[HSE06] monoclinic HfO2 (space group P21/c), Ba on Hf's site next to Sc on Hf's site (remark: the host may rearrange around Ba_Hf–Sc_Hf(0)): total magnetization for charge state q = 0 = 1 μB
[HSE06] beta-Ga2O3 (space group C2/m, monoclinic), sulfur-on-oxygen substitution paired with a magnesium-on-gallium substitution (S_O–Mg_Ga) (remark: Mg_Ga–S_O(+5) has rearranged away from the named sites; Mg_Ga–S_O(+5) may not be converged): total magnetization for charge state q = +5 = 0 μB